| Compound | Symmetry | Theory | Calculated direct band gap [eV] |
|---|---|---|---|
| Ru4Ba7O15Cl2 | #166 | DFT-HSE06 | 0.92 |